Co3Cu (space group P-6m2) by DFT-PBEsol → cell volume (4 atoms) 42.38 Å³, volume per atom 10.60 Å³
K2Li2SSe (space group P4mm) by PET-OMat-S (machine-learned potential) → cell volume (6 atoms) 140.8 Å³, volume per atom 23.46 Å³
Ag2PtSc3 (space group Cmmm) by DFT (r2SCAN) → cell volume 458.6 Å³, number of formula units Z 4, volume per atom 19.11 Å³
B4CdNi6Zn (space group Cm) by DFT (r2SCAN) → cell volume (24 atoms) 232.1 Å³
CCuTa4 (space group Cm) by DFT (r2SCAN) → cell volume 2331 Å³, number of atoms in the cell 156, volume per atom 14.94 Å³
B2NP (space group P3m1) by DFT-PBE → cell volume 35.41 Å³, number of formula units Z 1
ClCsF (space group Pbam) by r²SCAN+rVV10 → cell volume 425.5 Å³, number of formula units Z 4
AgAuCa6In4 (space group I4/mmm) by HISS → cell volume (24 atoms) 663.3 Å³, volume per atom 27.64 Å³
Hf4Rh3Zn (space group I4/mmm) by DFT-PBEsol → cell volume 274.5 Å³, number of atoms in the cell 16
Ga3Nb4V (space group I4/mcm) by DFT (r2SCAN) → cell volume 518.0 Å³, number of formula units Z 4, volume per atom 16.19 Å³
RbNaH2O2 (space group Pm) by DFT-PBE → cell volume 103.9 Å³, number of formula units Z 1
O4SiTi3 (space group Imm2) by PET-OMat-S (machine-learned potential) → cell volume (16 atoms) 167.9 Å³
AgTi3 (space group P63/mmc) by hybrid DFT (HSE06) → cell volume (8 atoms) 136.2 Å³
BaLaSi (space group Pnma) by DFT (r2SCAN) → cell volume (Z = 4) 406.4 Å³
TaGeC2 (space group P63mc) by DFT (LDA) → cell volume (8 atoms) 102.7 Å³
HfRh2Si (space group Cmcm) by DFT (r2SCAN) → cell volume 241.4 Å³, number of atoms in the cell 16
F7Li2Ta (space group R3m) by DFT (r2SCAN) → cell volume (hexagonal axes) 482.4 Å³, number of formula units Z 3
HfTiO4 (space group P21/m) by DFT-PBE → cell volume (12 atoms) 132.5 Å³
pyrite-type PbO2 (space group Pa-3) by DFT (r2SCAN) → cell volume (Z = 4) 154.6 Å³
S4Sc5Sn (space group I4/m) by PET-OMat-S (machine-learned potential) → cell volume (20 atoms) 388.5 Å³
O2PbV (space group R-3m) by DFT (r2SCAN) → cell volume (hexagonal axes) 174.0 Å³, number of formula units Z 3
Ge2Mo3V3 (space group Pmm2) by DFT-PBEsol → cell volume 111.6 Å³, number of formula units Z 1, volume per atom 13.95 Å³
AlMg3N3 (space group P4/mmm) by hybrid DFT (HSE06) → cell volume (Z = 1) 83.37 Å³, volume per atom 11.91 Å³
α-Ti (space group P63/mmc) by spline MEAM (force field) → cell volume (2 atoms) 34.79 Å³